Computed values

| formula | space group | theory | result |
|---|---|---|---|
| ellisite (Tl3AsS3) | - | LDA | cell volume V (hexagonal axes) 507.6 Å³; number of atoms in the cell 21 |
| orthorhombic CoNb5 | #65 | r²SCAN | volume of the unit cell (12 atoms) 199.8 Å³ |
| Ti2TaZrN4 | I4/mmm | BLYP | unit cell volume (Z = 2) 176.5 Å³; volume per atom 11.03 Å³ |
| trigonal AlFeNaH6 | #149 | PBEsol | conventional cell volume (Z = 1) 80.35 Å³ |
| tetragonal Au4Sc3 | #139 | r²SCAN | volume of the unit cell (Z = 2) 269.5 Å³ |
| monoclinic Bi2In3Sr2 | #12 | r2SCAN+rVV10 | cell volume (14 atoms) 443.4 Å³ |
| hexagonal W3HfC2 | #194 | WC | unit cell volume 158.7 Å³; number of atoms in the cell 12 |
| α-Ga2O3 | #167 | SevenNet-l3i5 (machine-learned potential) | unit cell volume (hexagonal axes) 302.0 Å³; number of formula units Z 6; volume per atom 10.07 Å³ |
| orthorhombic Cu6Ti2HfMg3 | #65 | MACE-MPA-0 (machine-learned potential) | unit cell volume 371.3 Å³; number of atoms in the cell 24; volume per atom 15.47 Å³ |
| orthorhombic Ti2HfN | #65 | r²SCAN | volume of the unit cell 118.6 Å³; number of formula units Z 2 |
| rhombohedral Sc3NaCl8 | #166 | r2SCAN+rVV10 | conventional cell volume (hexagonal axes, 36 atoms) 848.9 Å³ |
| triclinic GaScZnSe3Te | #1 | PBEsol+U | unit cell volume 188.3 Å³; number of formula units Z 1; volume per atom 26.90 Å³ |
| orthorhombic SnWS4 | #74 | r2SCAN+D3(BJ) | conventional cell volume 532.3 Å³; number of atoms in the cell 24 |
| Fe6PtPd | Fm-3m | PBEsol | cell volume (Z = 4) 396.0 Å³ |
| hexagonal InTi4GeC2 | #187 | PBEsol | conventional cell volume 110.7 Å³; number of formula units Z 1 |
| tetragonal Pt2ZrMgSr | #119 | BLYP | cell volume V 242.0 Å³; number of atoms in the cell 10 |
| Mn3Co4Al | Im-3m | r²SCAN | unit cell volume (16 atoms) 182.4 Å³; volume per atom 11.40 Å³ |
| monoclinic Ti2Tl2O7 | #5 | HSE06 | cell volume 361.5 Å³; number of formula units Z 2 |
| monoclinic ordered Al0.125In0.125Ga0.75As0.25Sb0.75 | #8 | r²SCAN | cell volume 902.0 Å³; number of atoms in the cell 32 |
| orthorhombic Rh3Ru | #65 | HSE06 | conventional cell volume (Z = 2) 107.2 Å³ |
| rhombohedral Ga5Cu2Ni | #166 | r²SCAN | unit cell volume (hexagonal axes) 354.2 Å³; number of formula units Z 3 |
| monoclinic Al3Ag2 | #12 | PBE | unit cell volume (Z = 2) 172.2 Å³ |
| rhombohedral V2S3 | #167 | PBEsol | unit-cell volume (hexagonal axes) 448.6 Å³; number of formula units Z 6 |
| trigonal Al3Ga2TlAs6 | #156 | HSE06 | volume of the conventional unit cell 287.3 Å³; number of formula units Z 1; volume per atom 23.95 Å³ |
| tetragonal Ni14VTa | #123 | r²SCAN | unit-cell volume (16 atoms) 176.2 Å³ |
| orthorhombic RhAuGeS4 | #74 | r²SCAN | unit-cell volume (Z = 4) 519.3 Å³ |
| tetragonal InPd9Nb2 | #123 | r²SCAN | cell volume V (Z = 1) 186.2 Å³ |
| orthorhombic ordered NbPd2In0.5Ga0.5 | #47 | PBEsol | volume of the unit cell (8 atoms) 125.8 Å³ |
| hexagonal PtPaSi | #187 | PBE | unit cell volume (Z = 1) 58.80 Å³ |
| monoclinic GaPN2O | #8 | PBEsol | cell volume (Z = 4) 237.0 Å³ |
| CoAlB4 | Cmmm | r²SCAN | unit cell volume (24 atoms) 195.1 Å³; volume per atom 8.130 Å³ |
| NiAs-type ZrTe | - | revTPSS | volume of the unit cell (4 atoms) 93.64 Å³; volume per atom 23.41 Å³ |